First-principles data

Cu2ZnO3 in Pmmn was studied in GW (G0W0 from r2SCAN), where its QP weight at the VBM equals 0.68 and its Z(CBM) equals 0.64.